Simulation summary

ScNiRu [Imma]; r²SCAN; 3d-projected local density of states at the Fermi level per eV per scandium atom 0.55; 3d-projected local density of states at the Fermi level per eV per nickel atom 0.80; 4d-projected local density of states at the Fermi level per eV per ruthenium atom 0.80
Zr5AgSb3 [P63/mcm]; r²SCAN; 4d-projected local density of states at the Fermi level per eV per zirconium atom 0.73; 4d-projected local density of states at the Fermi level per eV per silver atom 0.075; 5s-projected local density of states at the Fermi level per eV per antimony atom 0.009; 5p-projected local density of states at the Fermi level per eV per antimony atom 0.084
Sc2PdAl8 [P4/mmm]; r²SCAN; 3d-projected local density of states at the Fermi level per eV per scandium atom 0.53; 4d-projected local density of states at the Fermi level per eV per palladium atom 0.11; 3p-projected local density of states at the Fermi level per eV per aluminum atom 0.19
LaMgCo [Cmcm]; r²SCAN; 5d-projected local density of states at the Fermi level per eV per lanthanum atom 0.48; 4f-projected local density of states at the Fermi level per eV per lanthanum atom 0.058; 3d-projected local density of states at the Fermi level per eV per cobalt atom 0.29